According to DFT-r2SCAN, Fe3NiP2 [Pmc21] has a modulus of rigidity of 95 GPa and an elastic modulus (E) of 241 GPa.
According to DFT-r2SCAN, Ti2Ag5 [I4/mmm] has a modulus of rigidity of 38.8 GPa, an elastic modulus (E) of 104 GPa, a Poisson's ratio (μ) of 0.34, a mass per unit volume of 8.77 g/cm^3, a bulk modulus of 110 GPa and an A^U of 1.2.